First-principles data

Task: estimate the HSE06 result for Hg2CaO2 (R-3m).
Answer: calculated least direct gap 2.37 eV